DFT results

1. TaMoRhCo (space group Fmmm): r2SCAN unit-cell volume 454.1 Å³, number of formula units Z 8
2. CuPdP (space group F-43m): rMS-RPBEl unit-cell volume (Z = 4) 173.2 Å³, volume per atom 14.44 Å³
3. Zr2Al3 (space group P4/m): PBEsol unit-cell volume 182.0 Å³, number of atoms in the cell 10, volume per atom 18.20 Å³
4. tetragonal H₄KNa₂Rh (space group I4/m): r2SCAN unit-cell volume (Z = 2) 218.6 Å³
5. tetragonal F₁₃K₂Ti₄ (space group I4mm): r²SCAN+U unit-cell volume 526.7 Å³, number of atoms in the cell 38
6. tetragonal AlCu₄Ga₃Te₈ (space group P4̄m2): r²SCAN+rVV10 unit-cell volume 431.5 Å³, number of formula units Z 1, volume per atom 26.97 Å³
7. rhombohedral Al₄CoPt₂ (space group R3̄m): PBEsol unit-cell volume (hexagonal axes, Z = 3) 304.6 Å³
8. tetragonal FeNiPbZn (space group P4mm): PBEsol unit-cell volume (4 atoms) 60.23 Å³
9. TlBa2AgTe4 (space group I-42m): r2SCAN unit-cell volume 543.8 Å³, number of formula units Z 2
10. monoclinic Sc₂Ge₂O₇ (scandium pyrogermanate) (space group C2/c): r2SCAN unit-cell volume (Z = 8) 909.9 Å³
11. rhombohedral ClGaP (space group R3̄m): r²SCAN+rVV10 unit-cell volume (hexagonal axes, 18 atoms) 424.6 Å³, volume per atom 23.59 Å³
12. tetragonal AlTi₂W (space group I4/mmm): r2SCAN unit-cell volume (Z = 4) 254.6 Å³
13. Cu2InAlSe2S2 (space group P1): r2SCAN unit-cell volume 170.6 Å³, number of atoms in the cell 8
14. orthorhombic CsGeSe₄Sm (space group P2₁2₁2₁): BEEF-vdW unit-cell volume 940.0 Å³, number of formula units Z 4
15. monoclinic indium monoselenide: PBE+D3(BJ) unit-cell volume (8 atoms) 206.5 Å³
16. SrRuSi (space group P4/nmm): r2SCAN unit-cell volume (Z = 2) 153.1 Å³
17. cubic AgGaMgRh (space group F4̄3m): optB88-vdW unit-cell volume 252.4 Å³, number of formula units Z 4
18. orthorhombic Co₂Cr₃O₁₂ (space group Pbcn): r2SCAN unit-cell volume 741.2 Å³, number of atoms in the cell 68
19. orthorhombic C₃Ti₂V (space group Immm): PET-MAD-S 1.6 (machine-learned potential) unit-cell volume (Z = 2) 117.8 Å³, volume per atom 9.821 Å³
20. cubic MnPtRuZn (space group F4̄3m): r2SCAN unit-cell volume 220.6 Å³, number of atoms in the cell 16
21. cubic AlCu (space group Pm3̄m): optB88-vdW unit-cell volume (Z = 1) 26.82 Å³, volume per atom 13.41 Å³
22. orthorhombic Bi₂GeSeTe₃ (space group Imm2): LDA unit-cell volume (Z = 2) 439.8 Å³, volume per atom 31.41 Å³
23. Ti3Pt3Ge2Sn (space group I-4m2): PET-OMAD-S (machine-learned potential) unit-cell volume (Z = 2) 323.5 Å³, volume per atom 17.97 Å³
24. BaGa2Se2Te2 (space group Cccm): HISS unit-cell volume (Z = 4) 914.8 Å³